{"compound": "interface between Re and Cd₂SeTe(110)", "method": "r²SCAN with HSE06 band edges", "remark": "this method failed a lab check: a barrier's change between two contacts on one III–V crystal; this method failed a lab check: a barrier's change between two nitrides or other such compounds on Si or Ge", "barrier height ΦBn [eV]": -0.37, "barrier height ΦBp [eV]": 1.47}